DFT results

Mg6CdZnO8 (space group P2/m); DFT (PBEsol); volume of the unit cell (16 atoms) 158.3 Å³
Fe2Pd2Ni5 (space group C2/m); EAM (force field); volume of the unit cell (Z = 2) 217.1 Å³; volume per atom 12.06 Å³
Mg2SiMoO7 (space group Cm); DFT (PBEsol); volume of the unit cell 263.6 Å³; number of atoms in the cell 22
titanium tantalum boride Ti3Ta2B6 (space group Cmmm); r2SCAN meta-GGA; volume of the unit cell (Z = 2) 225.1 Å³; volume per atom 10.23 Å³
Ca2Ga2Se2S3 (space group P-3m1); r2SCAN meta-GGA; volume of the unit cell 222.0 Å³; number of formula units Z 1
cesium sodium lead oxide Cs3NaPb8O18 (space group P2/m); r2SCAN+rVV10; volume of the unit cell 1172 Å³; number of atoms in the cell 60
Fe4Pt3Mn intermetallic (space group Pmmm); r2SCAN meta-GGA; volume of the unit cell 111.0 Å³; number of atoms in the cell 8
alpha-CsPbCl3; DFT (PBE); volume of the unit cell (Z = 1) 188.8 Å³
PtBi2 intermetallic (space group C2/m); HSE06 hybrid DFT; volume of the unit cell (12 atoms) 308.2 Å³
beta-WP2; PET-MAD-S 1.6 (machine-learned potential); volume of the unit cell (Z = 4) 177.7 Å³; volume per atom 14.81 Å³
Rb2Si4O9 (space group P-1); r2SCAN meta-GGA; volume of the unit cell (30 atoms) 515.4 Å³
Sr2Sn2SeS3 (space group I4/mmm); PET-MAD-S 1.6 (machine-learned potential); volume of the unit cell 430.3 Å³; number of formula units Z 2; volume per atom 26.90 Å³
potassium silver arsenide K3Ag3As2 (space group R-3m); r2SCAN meta-GGA; volume of the unit cell (hexagonal axes, 24 atoms) 662.8 Å³
In3BP3Sb (space group Amm2); r2SCAN meta-GGA; volume of the unit cell (Z = 2) 380.2 Å³; volume per atom 23.76 Å³
scandium telluride ScTe (space group P6_3/mmc); r2SCAN+rVV10; volume of the unit cell 200.6 Å³; number of atoms in the cell 8
lithium copper titanium sulfide LiCu3TiS4 (space group P-43m); r2SCAN meta-GGA; volume of the unit cell (9 atoms) 164.8 Å³
PrPt4B (space group P6/mmm); r2SCAN meta-GGA; volume of the unit cell 199.1 Å³; number of atoms in the cell 12
barium magnesium tungsten oxide BaMgW2O8 (space group I-4m2); r2SCAN+rVV10; volume of the unit cell (24 atoms) 384.7 Å³
Ni2Be2Al (space group I4/mmm); r2SCAN meta-GGA; volume of the unit cell 104.1 Å³; number of atoms in the cell 10
Mg3SSe2 (space group I-4m2); optB88-vdW; volume of the unit cell (12 atoms) 309.6 Å³; volume per atom 25.80 Å³
Cr(SH)S (space group R3m); r2SCAN+rVV10; volume of the unit cell (hexagonal axes, 12 atoms) 193.3 Å³
Li3Zn5Ag6 (space group Amm2); PET-OMAD-S (machine-learned potential); volume of the unit cell (Z = 2) 413.4 Å³
Zn3PtSn8 intermetallic (space group Pm-3m); r2SCAN meta-GGA; volume of the unit cell 291.4 Å³; number of atoms in the cell 12
Zr3NiO (space group Cmcm); r2SCAN+rVV10; volume of the unit cell (20 atoms) 318.0 Å³
lithium barium phosphide LiBaP (space group P-6m2); DFT (PBEsol); volume of the unit cell 73.99 Å³; number of formula units Z 1
SrB4O7 (space group Pmn2_1); r2SCAN+rVV10; volume of the unit cell (Z = 2) 199.2 Å³
InAl3PAs3 (space group Pm); DFT-LDA; volume of the unit cell 182.7 Å³; number of atoms in the cell 8; volume per atom 22.84 Å³
BaMgCu2 intermetallic (space group P6_3/mmc); r2SCAN meta-GGA; volume of the unit cell 199.2 Å³; number of atoms in the cell 8; volume per atom 24.90 Å³
Ta8V8Fe5Co3 intermetallic (space group P422); MACE-MPA-0 (machine-learned potential); volume of the unit cell (24 atoms) 339.1 Å³
tetragonal YC2 (space group I4/mmm); DFT (PBEsol); volume of the unit cell (Z = 2) 80.23 Å³
KMnO4 (space group Pnma); HSE06 hybrid DFT; volume of the unit cell (24 atoms) 403.0 Å³
cadmium zinc selenide Cd3ZnSe4 (space group Pmm2); DFT (PBEsol); volume of the unit cell (8 atoms) 212.7 Å³